Calculated properties

[r²SCAN] MnPt2Zn in I4/mmm, #139: colour CIELAB (L*) = 82, colour CIELAB (a*) = -1, colour CIELAB (b*) = -1, colour CIELAB (C*) = 1
[r2SCAN+rVV10] SbAs2P in R3m: colour CIELAB (L*) = 81, colour CIELAB (a*) = 1, colour CIELAB (b*) = -2, colour CIELAB (C*) = 2
[r²SCAN] TiFe6Sn6 in P6/mmm: colour CIELAB (L*) = 78, colour CIELAB (a*) = 4, colour CIELAB (b*) = 4, colour CIELAB (C*) = 6
[r2SCAN+rVV10] Au5Sb4 in I4/m, #87: colour CIELAB (L*) = 87, colour CIELAB (a*) = 0.00, colour CIELAB (b*) = 4, colour CIELAB (C*) = 4
[r²SCAN] Mg2AgIn in Pmm2, #25: colour CIELAB (L*) = 90, colour CIELAB (a*) = 0.00, colour CIELAB (b*) = 1, colour CIELAB (C*) = 1
[r²SCAN] Fe3Pt4Ag in P4/mmm, #123: colour CIELAB (L*) = 82, colour CIELAB (a*) = -1, colour CIELAB (b*) = 1, colour CIELAB (C*) = 1
[r²SCAN] ScCuAgGa in F-43m, #216: colour CIELAB (L*) = 79, colour CIELAB (a*) = -2, colour CIELAB (b*) = 14, colour CIELAB (C*) = 14
[r²SCAN] Pt2CuAu8 in C2/m, #12: colour CIELAB (L*) = 81, colour CIELAB (a*) = 0.00, colour CIELAB (b*) = 5, colour CIELAB (C*) = 5
[r²SCAN] TiMoCr4 in F-43m, #216: colour CIELAB (L*) = 85, colour CIELAB (a*) = -2, colour CIELAB (b*) = 5, colour CIELAB (C*) = 5
[r²SCAN] Ti5CSb3 in P63/mcm, #193: colour CIELAB (L*) = 76, colour CIELAB (a*) = -1, colour CIELAB (b*) = 3, colour CIELAB (C*) = 3
[r²SCAN] Sc5ZrIr6 in Immm, #71: colour CIELAB (L*) = 74, colour CIELAB (a*) = 7, colour CIELAB (b*) = 16, colour CIELAB (C*) = 18
[r²SCAN] VW8Mo4 in R-3m, #166: colour CIELAB (L*) = 80, colour CIELAB (a*) = 2, colour CIELAB (b*) = 2, colour CIELAB (C*) = 3
[r2SCAN+rVV10] Sb2Po2S in R-3m: colour CIELAB (L*) = 86, colour CIELAB (a*) = -2, colour CIELAB (b*) = -1, colour CIELAB (C*) = 2
[r²SCAN] W3Ge in Pm-3n: colour CIELAB (L*) = 79, colour CIELAB (a*) = -3, colour CIELAB (b*) = 0.00, colour CIELAB (C*) = 3
[r²SCAN] Sr4Mg3Zn in P4/mmm, #123: colour CIELAB (L*) = 82, colour CIELAB (a*) = -3, colour CIELAB (b*) = 1, colour CIELAB (C*) = 3
[r²SCAN] BaMg2ZnGa in I4mm, #107: colour CIELAB (L*) = 83, colour CIELAB (a*) = -2, colour CIELAB (b*) = 5, colour CIELAB (C*) = 5